We ran r2SCAN+rVV10 on a face-centered cubic Pd (100)/orthorhombic perovskite BaTiO₃ (100) stack and found that its shortest distance across is 2.12 Å and its interface dipole is 0.513 eV. When WNa₆O₆ [No. 148] is calculated with r²SCAN, the electron mass (in the ab plane) is 1.6 m_e and the electron mass (along c) is 0.73 m_e. We ran r2SCAN+rVV10 on PdRb₄SbCl₁₂ [No. 123] and found that its quadrupole coupling size (Sb) is 14.2 MHz and its highest NQR line (Sb) is 4.27 MHz. We ran r²SCAN on BiHf₂As [No. 160] and found that its colour CIELAB (L*) is 77, its colour CIELAB (a*) is -3, its colour CIELAB (b*) is 3 and its colour CIELAB (C*) is 4. We ran HSE06 on Ge₂Si₃C₃ [No. 156] ([112̄0]–[11̄00] shear strain: +1.5%) and found that its lowest optical phonon at the zone centre (negative if imaginary) is 61.89 cm⁻¹. When C₁₂H₁₇ClN₄O [No. 2] is calculated with r2SCAN+rVV10 shifted to the HSE06 gap, the refractive index at long wavelengths is 1.75, the electronic permittivity is 3.06, the refractive index at 589 nm is 1.80, the birefringence at long wavelengths is 0.317, the birefringence at 589 nm is 0.381 and the Abbe number is 20. When Ag₄LaCa [No. 216] is calculated with r²SCAN, the absorption of a small sphere in water (400 to 700 nm) is 33 μm²/μm³ and the absorption of a small sphere in water (700 to 1350 nm) is 5.4 μm²/μm³. When AlSc₃In₂N₆ [No. 6] is calculated with r²SCAN, the density is 5.787 g/cm³, the mean distance to the nearest neighbour is 2.205 Å, the lattice constant a is 5.524 Å, the lattice constant b is 3.187 Å, the lattice constant c is 7.752 Å and the β of the conventional cell is 90.09 °. We ran r²SCAN on In₆Ni₃Pr [No. 59] and found that its colour CIELAB (L*) is 79, its colour CIELAB (a*) is 0.00, its colour CIELAB (b*) is 1 and its colour CIELAB (C*) is 1. We ran r²SCAN on Ti₂PTe [No. 160] and found that its resistivity times mean free path along worst axis is 14.2 ×10⁻¹⁶ Ω m². We ran SevenNet-l3i5+D3(BJ) (machine-learned potential) on C₁₆H₁₀ZnN₄O₂ [No. 2] (+1.2% uniaxial strain parallel to [100]) and found that its energy relative to the unstrained cell is 0.021 meV/atom and its uniaxial stress, positive in tension is 0.029 GPa. We ran r2SCAN with HSE06 band edges on Si (111) covered by YZn (remark: this method failed its lab check) and found that its electron barrier is 0.22 eV and its hole barrier is 0.90 eV. We ran r²SCAN on Ga₂Pd₈Ni [No. 12] and found that its calculated band gap is 0.0 eV. When PtCo₅Ti₆ [No. 71] is calculated with r²SCAN, the states at the Fermi level per eV per atom of its element (Ti 3d) is 0.99, the states at the Fermi level per eV per atom of its element (Co 3d) is 0.22 and the states at the Fermi level per eV per atom of its element (Pt 5d) is 0.17. We ran r²SCAN on ZnBeSe2 [I-42d] and found that its nearest neighbours (Be–Se) is 2.25 Å and its nearest neighbours (Zn–Se) is 2.45 Å. When Ag₂PdNiO₄ [No. 10] ((001) in-plane biaxial strain of +2%, no out-of-plane cell relaxation) is calculated with PBEsol, the lowest optical phonon at the zone centre (negative if imaginary) is 37.99 cm⁻¹. When Cu₃LaCa [No. 63] is calculated with r²SCAN, the width of hyperbolic range is 0.00 eV and the mean interband ε2 from 800 to 2500 nm is 45. When a hexagonal WC (101̄0)/cubic HfN (100) stack is calculated with r2SCAN+rVV10, the work of separation is 3.64 J/m², the shortest distance across is 2.22 Å and the contact potential is 3.33 eV. We ran r²SCAN on YSi₃ [No. 139] and found that its phonon-limited resistivity at 300 K is 39 μΩ cm. We ran HSE06 on C9H6N2O3 [P21/c] and found that its calculated band gap is 3.0 eV. We ran HSE06+SOC on holes in AgZrF5 [Immm] and found that its Seebeck coefficient at 900 K (doping 1e+18 per cm³) is 822 μV/K, its Seebeck coefficient at 900 K (doping 1e+19 per cm³) is 624 μV/K, its Seebeck coefficient at 900 K (doping 1e+20 per cm³) is 425 μV/K and its Seebeck coefficient at 900 K (doping 1e+21 per cm³) is 224 μV/K. We ran r²SCAN on Rh₄Ca₂GeAs₃ [No. 115] (remark: metallic, and in good metals electrons carry most of the heat) and found that its bulk over shear modulus is 2.87, its longitudinal sound speed is 5.07 km/s, its transverse sound speed is 2.47 km/s, its mean sound speed is 2.78 km/s, its Debye temperature is 317 K and its minimum lattice thermal conductivity is 0.82 W/(m K). When Pt₃Ir₄ [No. 44] is calculated with PBEsol, the density of states within about 0.2 eV of the Fermi level is 1.282 states/eV per atom. When In₄Cu₂Sr₃ [No. 12] is calculated with r²SCAN, the field gradient Vzz (Cu) is 5.91 ×10²¹ V/m², the field gradient's asymmetry (Cu) is 0.03, the quadrupole coupling size (Cu) is 31.4 MHz and the highest NQR line (Cu) is 15.7 MHz.